{"formula": "orthorhombic Sr₃LaAl₃TaO₁₂", "sg": "Amm2", "xc": "r2SCAN meta-GGA", "E above hull [meV/atom]": 55, "cohesive energy per atom [eV per atom]": 6.38, "N(E_F) [per eV per atom]": 0.26, "bare Sommerfeld coefficient [mJ/(mol K²)]": 12.4, "density [g cm⁻³]": 6.19, "ΔH_f (incl. SOC) [eV per atom]": -3.274}
{"formula": "monoclinic ordered Ba₁.₅Sr₃.₅In₂", "sg": "C2/m", "xc": "r2SCAN meta-GGA", "E above hull [meV/atom]": 56, "cohesive energy per atom [eV per atom]": 2.36, "N(E_F) [per eV per atom]": 0.67, "bare Sommerfeld coefficient [mJ/(mol K²)]": 10.99, "density [g cm⁻³]": 3.98}
{"formula": "rhombohedral CdZnAsCl", "sg": "R3m", "xc": "r²SCAN+rVV10", "E above hull [meV/atom]": 85, "cohesive energy per atom [eV per atom]": 2.41, "N(E_F) [per eV per atom]": 0.06, "bare Sommerfeld coefficient [mJ/(mol K²)]": 0.60, "density [g cm⁻³]": 4.69}
{"formula": "monoclinic NiSe₂Br", "sg": "C2/m", "xc": "r²SCAN+rVV10", "E above hull [meV/atom]": 97, "cohesive energy per atom [eV per atom]": 3.24, "N(E_F) [per eV per atom]": 0.41, "bare Sommerfeld coefficient [mJ/(mol K²)]": 3.84, "density [g cm⁻³]": 5.48}
{"formula": "HfAuGe2", "sg": "P4/nmm", "xc": "r2SCAN meta-GGA", "E above hull [meV/atom]": 92, "cohesive energy per atom [eV per atom]": 4.70, "N(E_F) [per eV per atom]": 0.36, "bare Sommerfeld coefficient [mJ/(mol K²)]": 3.44, "density [g cm⁻³]": 12.13, "ΔH_f (incl. SOC) [eV per atom]": -0.321}
{"formula": "orthorhombic Sc₂NbRu₃", "sg": "Cmmm", "xc": "r2SCAN meta-GGA", "E above hull [meV/atom]": 0.0, "cohesive energy per atom [eV per atom]": 6.19, "N(E_F) [per eV per atom]": 0.29, "bare Sommerfeld coefficient [mJ/(mol K²)]": 4.08, "density [g cm⁻³]": 8.35}
{"formula": "HfTiPd", "sg": "P4/mmm", "xc": "r2SCAN meta-GGA", "E above hull [meV/atom]": 17, "cohesive energy per atom [eV per atom]": 5.52, "N(E_F) [per eV per atom]": 0.64, "bare Sommerfeld coefficient [mJ/(mol K²)]": 4.53, "density [g cm⁻³]": 10.44, "ΔH_f (incl. SOC) [eV per atom]": -0.468}
{"formula": "orthorhombic SrYPt₁₀", "sg": "Pmmm", "xc": "r2SCAN meta-GGA", "E above hull [meV/atom]": 0.0, "cohesive energy per atom [eV per atom]": 5.90, "N(E_F) [per eV per atom]": 0.65, "bare Sommerfeld coefficient [mJ/(mol K²)]": 18.5, "density [g cm⁻³]": 16.03, "ΔH_f (incl. SOC) [eV per atom]": -0.648}
{"formula": "rhombohedral Ba₃Pt₂O₉", "sg": "R3̄c", "xc": "r2SCAN meta-GGA", "E above hull [meV/atom]": 68, "cohesive energy per atom [eV per atom]": 4.70, "N(E_F) [per eV per atom]": 0.29, "bare Sommerfeld coefficient [mJ/(mol K²)]": 9.7, "density [g cm⁻³]": 7.76, "ΔH_f (incl. SOC) [eV per atom]": -1.640}
{"formula": "orthorhombic Ca₆Pd₅Pt", "sg": "Cmmm", "xc": "r2SCAN meta-GGA", "E above hull [meV/atom]": 14, "cohesive energy per atom [eV per atom]": 3.94, "N(E_F) [per eV per atom]": 0.33, "bare Sommerfeld coefficient [mJ/(mol K²)]": 9.4, "density [g cm⁻³]": 6.26, "ΔH_f (incl. SOC) [eV per atom]": -0.696}
{"formula": "tetragonal Ca₂Pd₂Pt₄P", "sg": "I4/mmm", "xc": "r2SCAN meta-GGA", "E above hull [meV/atom]": 40, "cohesive energy per atom [eV per atom]": 5.13, "N(E_F) [per eV per atom]": 0.48, "bare Sommerfeld coefficient [mJ/(mol K²)]": 10.26, "density [g cm⁻³]": 11.74, "ΔH_f (incl. SOC) [eV per atom]": -0.817}
{"formula": "monoclinic NbMo₄", "sg": "C2/m", "xc": "r2SCAN meta-GGA", "E above hull [meV/atom]": 14, "cohesive energy per atom [eV per atom]": 5.85, "N(E_F) [per eV per atom]": 0.49, "bare Sommerfeld coefficient [mJ/(mol K²)]": 5.75, "density [g cm⁻³]": 9.87, "experiment": "Nb0.2Mo0.8 (alloy, bcc, Im-3m): Sommerfeld coefficient = 1.49 mJ/(mol K²)"}